HSE06 run on O₆SbSnTl (space group P4₂nm, No. 102) finished: calculated minimum vertical gap between the valence and conduction bands = 1.76 eV, calculated band gap including spin-orbit coupling = 1.67 eV, calculated minimum vertical band gap in the presence of SOC = 1.78 eV